formula  symmetry  system  theory  remark  result
Li4IrO5  P-1, #2  -  DFT (r2SCAN)  -  highest spin moment in any atom-centred sphere 1.06 Bohr magnetons
Cr2CuN  Pmmn, #59  -  DFT (PBEsol)  -  DOS within ~0.2 eV of EF 0.847 states/eV per atom
Ca2Ga3Ge  Pmm2, #25  -  DFT (r2SCAN)  -  Vzz at the Ge nucleus 2.65 ×10²¹ V/m²; EFG asymmetry parameter η at the Ge site 0.84; Ge quadrupolar coupling magnitude 12.6 MHz; maximum germanium nuclear quadrupole resonance (NQR) frequency 1.97 MHz
ordered Cs0.8Rb0.2Cl  I4/mmm, #139  -  r²SCAN+rVV10  -  mh* (ab plane) 3.2 m0; effective mass of holes in the c direction 32 m0
AgIn6Ga3  P21/c, #14  -  DFT (r2SCAN)  -  number of 4d electrons per silver atom in filled states 9.7; occupied Ag 4d band center relative to the Fermi level -5.46 eV; number of 5s electrons per indium atom in filled states 1.2; occupied In 5s band center relative to the Fermi level -4.88 eV; number of 5p electrons per indium atom in filled states 1.7; occupied In 5p band center relative to the Fermi level -3.51 eV
LaPtIn2  Cmcm, #63  -  DFT (r2SCAN)  -  Fermi-level DOS including spin-orbit effects 0.54 per eV per atom
ZnMnTeO6  P-31c  -  Boltzmann equation in r²SCAN+U  -  relative contribution of phonon coherences to the lattice thermal conductivity at room temperature (BTE, r2SCAN+U) 3.42 %; mean phonon Γ/ω at room temperature (r2SCAN+U BTE) 1.36 %
GdCuSTe  R-3m, #166  +1% uniaxial strain along [0001]  PET-OMat-S (machine-learned potential)  -  mean atomic volume 24.4 Å³ per atom
CaS2C2O6F6  R-3, #148  two-dimensional structure, 1 layer  r²SCAN+D4  doubtful: it includes the strain energy of another functional's geometry  ΔHf -1.87 eV/atom
VMoF6  R-3, #148  -  hybrid DFT (HSE06)  -  magnitude of the largest Mo magnetic moment within atomic spheres 1.76 Bohr magnetons; magnitude of the largest V magnetic moment within atomic spheres 1.58 Bohr magnetons
Cu2HgSnSe2S2  Fmm2, #42  valence-band holes  HSE06 + spin-orbit coupling  -  maximum S²σ/τ at room temperature 12 ×10¹⁰ W/(m K² s); maximum S²σ/τ at 600 K 37 ×10¹⁰ W/(m K² s); maximum S²σ/τ at 900 K 64 ×10¹⁰ W/(m K² s)
Au4In3Sb3  P3m1, #156  +1% biaxial strain in the (0001) plane  DFT (PBEsol)  -  DOS within ~0.2 eV of EF 0.370 states/eV per atom; E_strain 1.376 meV atom⁻¹; average in-plane stress (σxx + σyy)/2 (tensile > 0) 0.977 GPa